Formula; Symmetry; System; Functional; Result
ScCo2GaC; Cmcm; -; DFT-r2SCAN; "avg. Bader vol. (Sc) 10.4 Å^3; avg. Bader vol. (Co) 12.8 Å^3; avg. Bader vol. (Ga) 14.3 Å^3; avg. Bader vol. (C) 12.7 Å^3"
In3 Sc2 Se6 Y1; C2/m; interstitial hydrogen (Hᵢ); r2SCAN+rVV10 with HSE06 band edges; "(0/-) level relative to the valence band maximum 0.00 eV; (0/-) level's depth below the conduction band minimum 0.73 eV"
CoV2Se4; C2/m; -; DFT-r2SCAN; C46 5.2 GPa
Bi1 Hf2 Ir2 Sb1; Pm; -; r2SCAN with spin–orbit coupling; "energy separation of the spin-split valence bands 15 meV; linear spin-splitting coefficient for holes 0.20 eV Å; energy separation of the spin-split conduction bands 0.00 meV; SOC-induced spin-splitting parameter α (conduction band) 0.06 eV Å"